At the r2SCAN+rVV10 level, the (132) surface of CsZnInSe3 in Cmcm shows an E_surf of 0.41 J m-2.

At the HSE level, Cs2TeCl4I2 in I4/mmm (at a pressure of 1.5 GPa) shows a calculated minimum direct band gap of 2.397 eV.